Simulation summary

## trigonal rubidium thulium double tungstate(0001) (space group P-3m1, no. 164)
r2SCAN results
remark: on (0001), next to O and W
r2SCAN dissociative adsorption energy of H₂ (adjacent fragments): 1.07 eV